Computed values

PBE0 run on ThHf2O6 (space group C2/m) finished: low-frequency dielectric constant = 16.6